According to MACE-MPA-0 (machine-learned potential), Zn2HfSnO6 (P21/c) has a cell volume V of 230.0 Å³, a number of atoms in the cell of 20 and a volume per atom of 11.50 Å³.

At the DFT-LDA level, zinc blende BSb shows a cell volume V (8 atoms) of 139.2 Å³.

At the BEEF-vdW level, the Mg-Au-Al-Ga compound Mg2Au2AlGa (P-4m2, #115) shows a cell volume V (6 atoms) of 125.4 Å³.

According to DFT (r2SCAN), the Er-Pd-Au compound Er5Pd2Au (P4/ncc, #130) has a cell volume V of 763.2 Å³, a number of atoms in the cell of 32 and a volume per atom of 23.85 Å³.